{"compound": "YScMnNiIr", "space_group": "Cc, #9", "method": "DFT-r2SCAN", "unit cell volume (Z = 4) [Å³]": 366.4}
{"compound": "KMgSb", "space_group": "P4/nmm, #129", "method": "DFT (LDA)", "unit cell volume [Å³]": 176.6, "number of atoms in the cell": 6, "volume per atom [Å³]": 29.44}
{"compound": "TlZnCrSe3", "space_group": "P21/m, #11", "method": "DFT-r2SCAN", "unit cell volume (Z = 2) [Å³]": 294.4}
{"compound": "Zr4MoN5", "space_group": "R-3m, #166", "method": "BEEF-vdW", "unit cell volume (hexagonal axes, 30 atoms) [Å³]": 353.8, "volume per atom [Å³]": 11.79}
{"compound": "BaMgPd2Zn2", "space_group": "P-3m1", "method": "PET-OMat-S (machine-learned potential)", "unit cell volume [Å³]": 132.5, "number of formula units Z": 1}
{"compound": "YCu4Ge2", "space_group": "P42/mnm", "method": "DFT-r2SCAN", "unit cell volume (Z = 2) [Å³]": 211.1}
{"compound": "La2SnSe", "space_group": "P4/mmm, #123", "method": "MACE-MPA-0 (machine-learned potential)", "unit cell volume [Å³]": 128.6, "number of formula units Z": 1}
{"compound": "AuSO4", "space_group": "C2/c", "method": "DFT-r2SCAN", "unit cell volume (24 atoms) [Å³]": 344.6, "volume per atom [Å³]": 14.36}
{"compound": "Ga3O(NO2)3(NO3)4", "space_group": "R3, #146", "method": "DFT-r2SCAN", "unit cell volume (hexagonal axes, Z = 3) [Å³]": 1268}
{"compound": "NiAs-type PtSn", "space_group": "P63/mmc", "method": "DFT-PBE", "unit cell volume (4 atoms) [Å³]": 83.53}
{"compound": "MgHgSn2As4", "space_group": "I-4, #82", "method": "DFT-PBEsol", "unit cell volume [Å³]": 444.9, "number of formula units Z": 2, "volume per atom [Å³]": 27.81}
{"compound": "MnAl2BO6", "space_group": "Pnma, #62", "method": "DFT-HSE06", "unit cell volume (40 atoms) [Å³]": 346.8}